formula, space group, system, method, remark, result
monoclinic silver copper oxide (AgCuO2), C2/m, "hydrogen in an interstitial position, Δμ from equilibrium with the host's decomposition products", r2SCAN with HSE06 band edges, -, formation energy with Fermi level at valence band top (charge +1) 0.17 eV; formation energy with Fermi level at valence band top (charge 0) 0.99 eV
orthorhombic Ca4MgSi2N6, Fddd, "hydrogen in an interstitial position, at the chemical potential limit most favorable to the defect", r2SCAN with HSE06 band edges, -, formation energy with Fermi level at valence band top (charge +1) -0.63 eV; formation energy with Fermi level at valence band top (charge -1) 3.88 eV
thortveitite-type scandium pyrogermanate, C2/m, "iron at the scandium position, at the chemical potential limit most favorable to the defect", r2SCAN with HSE06 band edges, "further charges may be stable; The perfect crystal gains by a distortion that a defect or a carrier set off in another calculation, so it is probably unstable at 0 K, and these numbers are for the undistorted form", formation energy with Fermi level at valence band top (charge +3) -2.76 eV; formation energy with Fermi level at valence band top (charge +2) -2.18 eV; formation energy with Fermi level at valence band top (charge -1) 4.41 eV; formation energy with Fermi level at valence band top (charge -2) 10.93 eV
rock-salt magnesium sulphide, Fm-3m, "magnesium interstitial, at the chemical potential limit most favorable to the defect", r2SCAN with HSE06 band edges, further charges may be stable, formation energy with Fermi level at valence band top (charge +2) -1.75 eV
chalcopyrite silver indium diselenide, I-42d, "hydrogen in an interstitial position, at the chemical potential limit most favorable to the defect", r2SCAN+rVV10 with HSE06 band edges, -, formation energy with Fermi level at valence band top (charge +1) 0.79 eV; formation energy with Fermi level at valence band top (charge 0) 1.71 eV; formation energy with Fermi level at valence band top (charge -1) 2.98 eV
monoclinic Hg2P2Se6, C2/c, "chlorine at the selenium position, 8f site at (0.21, 0.11, 0.16), most favorable growth conditions for the defect", r2SCAN+rVV10 with HSE06 band edges, -, formation energy with Fermi level at valence band top (charge +1) -0.36 eV; formation energy with Fermi level at valence band top (charge -1) 1.92 eV
monoclinic BaGa2Si2O8, C2/c, "magnesium at the gallium position, 8f site at (0.13, 0.43, 0.89), most favorable growth conditions for the defect", r2SCAN with HSE06 band edges, further charges may be stable, formation energy with Fermi level at valence band top (charge 0) 1.64 eV; formation energy with Fermi level at valence band top (charge -1) 3.69 eV
Mg3Si6P8, P4332, "Mg vacancy, site 8c at 0.49 0.49 0.49, in the growth that favours it most", r2SCAN with HSE06 band edges, further charges may be stable, formation energy with Fermi level at valence band top (charge -2) 4.85 eV
cubic yttrium(III) oxide, -, "platinum in an interstitial position, at the chemical potential limit most favorable to the defect", r2SCAN with HSE06 band edges, further charges may be stable, formation energy with Fermi level at valence band top (charge +4) -3.62 eV; formation energy with Fermi level at valence band top (charge +3) -2.21 eV; formation energy with Fermi level at valence band top (charge +1) 2.22 eV; formation energy with Fermi level at valence band top (charge 0) 4.11 eV
monoclinic PdSe2O5, C2/c, "sulfur at the oxygen position, at (0.13, 0.23, 0.13), Wyckoff 8f, μ_i from equilibrium with the crystal's decomposition phases", r2SCAN+rVV10 with HSE06 band edges, -, formation energy with Fermi level at valence band top (charge 0) 3.35 eV
anorpiment (As2S3), P-1, "interstitial H, in the growth that favours it most", r2SCAN+rVV10 with HSE06 band edges, -, formation energy with Fermi level at valence band top (charge +1) 0.17 eV; formation energy with Fermi level at valence band top (charge 0) 1.57 eV; formation energy with Fermi level at valence band top (charge -1) 3.17 eV
Y4Ti3GeO14, R-3m, "Ge on Ti's site, in the growth that favours it most", r2SCAN with HSE06 band edges, "further charges may be stable; Its formation energy is below zero at every Fermi level, so either the crystal takes up this defect in bulk, or a competing phase that would limit it isn't listed", formation energy with Fermi level at valence band top (charge 0) -0.13 eV
orthorhombic AgBiSCl2, Cmcm, "fluorine at the sulfur position, at the chemical potential limit most favorable to the defect", r2SCAN with HSE06 band edges, -, formation energy with Fermi level at valence band top (charge +1) -0.25 eV; formation energy with Fermi level at valence band top (charge 0) 1.30 eV; formation energy with Fermi level at valence band top (charge -1) 2.95 eV
orthorhombic cesium holmium zinc telluride (CsHoZnTe3), Cmcm, "erbium at the holmium position, at the chemical potential limit most favorable to the defect", r2SCAN+rVV10 with HSE06 band edges, -, formation energy with Fermi level at valence band top (charge 0) -0.01 eV
Sr2CuO2Br, R-3m, "Sr on Cu's site, in the growth that favours it most", r2SCAN with HSE06 band edges, -, formation energy with Fermi level at valence band top (charge +1) 0.36 eV; formation energy with Fermi level at valence band top (charge 0) 3.76 eV; formation energy with Fermi level at valence band top (charge -1) 7.62 eV
tetragonal praseodymium oxytelluride, I4/mmm, "praseodymium interstitial, at the chemical potential limit most favorable to the defect", r2SCAN with HSE06 band edges, -, formation energy with Fermi level at valence band top (charge -3) 13.22 eV
triclinic barium titanium nitride (Ba4TiN4), P-1, "tantalum at the titanium position, Δμ from equilibrium with the host's decomposition products", r2SCAN with HSE06 band edges, further charges may be stable, formation energy with Fermi level at valence band top (charge +1) -1.37 eV; formation energy with Fermi level at valence band top (charge 0) 0.28 eV
tetragonal AgGaSiSe4, I-4, "europium at the silver position, at the chemical potential limit most favorable to the defect", r2SCAN+rVV10 with HSE06 band edges, -, formation energy with Fermi level at valence band top (charge +1) 0.46 eV; formation energy with Fermi level at valence band top (charge 0) 2.60 eV; formation energy with Fermi level at valence band top (charge -1) 4.40 eV; formation energy with Fermi level at valence band top (charge -2) 7.29 eV; formation energy with Fermi level at valence band top (charge -3) 9.95 eV; formation energy with Fermi level at valence band top (charge -4) 13.32 eV
Li8Ta2O9, P-1, "Cl on O's site, site 2i at 0.42 0.36 0.06, in the growth that favours it most", r2SCAN with HSE06 band edges, further charges may be stable, formation energy with Fermi level at valence band top (charge +1) -2.24 eV; formation energy with Fermi level at valence band top (charge 0) 2.29 eV
K3NaTh2O6, C2/c, "N on O's site, site 8f at 0.15 0.27 0.65, in the growth that favours it most", r2SCAN with HSE06 band edges, -, formation energy with Fermi level at valence band top (charge 0) 2.10 eV; formation energy with Fermi level at valence band top (charge -1) 4.66 eV
tetragonal copper indium aluminum sulfide (Cu2InAlS4), I-42m, "copper antisite on the indium site, at the chemical potential limit most favorable to the defect", r2SCAN with HSE06 band edges, -, formation energy with Fermi level at valence band top (charge 0) 0.91 eV; formation energy with Fermi level at valence band top (charge -1) 1.14 eV; formation energy with Fermi level at valence band top (charge -2) 2.64 eV
monoclinic rhodium tin sulfide (RhSnS), P2_1/c, "chlorine at the sulfur position, at the chemical potential limit most favorable to the defect", r2SCAN with HSE06 band edges, further charges may be stable, formation energy with Fermi level at valence band top (charge +1) 0.97 eV; formation energy with Fermi level at valence band top (charge 0) 1.19 eV
tetragonal NdBi2O4Br, P4/mmm, "bromine antisite on the oxygen site, at the chemical potential limit most favorable to the defect", r2SCAN with HSE06 band edges, further charges may be stable, formation energy with Fermi level at valence band top (charge +1) 0.73 eV; formation energy with Fermi level at valence band top (charge 0) 2.87 eV
trigonal RhSF, P3m1, "chlorine at the sulfur position, at the chemical potential limit most favorable to the defect", r2SCAN+rVV10 with HSE06 band edges, -, formation energy with Fermi level at valence band top (charge 0) 1.27 eV; formation energy with Fermi level at valence band top (charge -1) 3.05 eV
rhombohedral Ba2MgC6O6N6, R-3, "sulfur at the nitrogen position, Δμ from equilibrium with the host's decomposition products", r2SCAN with HSE06 band edges, further charges may be stable, formation energy with Fermi level at valence band top (charge 0) 4.20 eV; formation energy with Fermi level at valence band top (charge -1) 9.16 eV
monoclinic lithium barium rhenium nitride (LiBa2ReN4), P2_1/m, "manganese at the lithium position, at the chemical potential limit most favorable to the defect", r2SCAN with HSE06 band edges, further charges may be stable, formation energy with Fermi level at valence band top (charge +3) -3.01 eV; formation energy with Fermi level at valence band top (charge +2) -2.65 eV; formation energy with Fermi level at valence band top (charge +1) -2.17 eV; formation energy with Fermi level at valence band top (charge 0) 0.46 eV